r²SCAN+U shifted to the HSE06 gap run on Li3Ni2C4O12 (space group P1, triclinic) finished: calculated absorption onset energy minus bandgap = 0.01 eV, linear absorption coefficient (direct transitions, 589 nm) = 0.00 per μm, η_max of an ideal 0.5 μm thick solar cell (direct transitions only) = 13.2 %
r²SCAN+rVV10 run on In4.5Ga2.5Te10 (space group R32), random alloy finished: mixing enthalpy = 3.4 meV/atom, regular-solution coefficient of the mixing energy = 0.036 eV per shared site, theoretical density = 5.55 g/cm3, excess volume over the linear Vegard interpolation between end members = 0.2 %